DFT results

- K5Cu2Cl8 (space group Immm): r2SCAN+rVV10 cell volume V (30 atoms) 891.0 Å³
- monoclinic Ga2HfO5 (space group C2/c): r²SCAN cell volume V 341.8 Å³, number of atoms in the cell 32
- FeB-type titanium monosilicide (space group Pnma): GGA-PBE cell volume V (Z = 4) 119.3 Å³, volume per atom 14.91 Å³
- cubic magnesium phosphide (Mg3P2) (space group Pn-3m): PW91 cell volume V 225.3 Å³, number of formula units Z 2
- tetragonal Zn3S2Se (space group I-4m2): PBE+D4+U cell volume V (Z = 2) 235.8 Å³, volume per atom 19.65 Å³
- monoclinic AgBrCl (space group Cm): r2SCAN+rVV10 cell volume V 153.1 Å³, number of atoms in the cell 6
- monoclinic La3P2Se (space group C2/m): LDA cell volume V (12 atoms) 318.9 Å³
- cubic Ni2TiAl (space group Fm-3m): LAK cell volume V (16 atoms) 208.2 Å³